β-Ga2Se3 (Cc) / AMSET without the carriers' screening of phonons (r2SCAN's bands fitted to HSE06's, with spin-orbit coupling) / peak thermoelectric power factor (PF) for holes along the most favorable axis calculated with AMSET at 900 K: 8.5 μW/(cm K²) / AMSET-predicted p-type electrical conductivity at a carrier density of 10¹⁹ cm⁻³ and T = 900 K: 5 S/cm / AMSET-calculated mobility at 900 K for a hole concentration of 10¹⁹ cm⁻³: 3 cm² V⁻¹ s⁻¹
tetragonal In₁₂YCa₃ (P4/mmm, #123) / r²SCAN / CIE L*: 92 / a* coordinate in CIELAB color space: 0.00 / CIELAB yellow-blue coordinate b*: 2 / C* (CIELAB color): 2
V₃Pt on a GaN(000-1) substrate / r²SCAN / interface energy: 1.39 J m⁻²
tetragonal Rh₄YGe₆ (I-42m, #121) / r²SCAN / superconducting pairing gap: 0.19 meV / relative spread of the superconducting gap: 98 % / London penetration length: 83 nm / SC coherence length (ξ): 310 nm / electronic specific heat coefficient γ including electron-phonon enhancement: 12 mJ/(K² mol of formula units) / total DOS at the Fermi level (both spins): 0.30 per eV per atom